Calculated properties

| formula | functional | MCIA on the silicon (001) substrate for mismatch up to 2% [Å²] | lattice mismatch strain with Si(001) at the best simple match [%] |
|---|---|---|---|
| wurtzite-derived magnesium germanium nitride | r2SCAN+rVV10 | 177 | 3.3 |